Calculated properties

1. ScMo5 (space group Cmmm, No. 65): r2SCAN meta-GGA unit-cell volume 194.5 Å³, number of atoms in the cell 12, volume per atom 16.21 Å³
2. copper indium selenide (space group I-42m, No. 121): GGA-PBEsol unit-cell volume (Z = 4) 407.8 Å³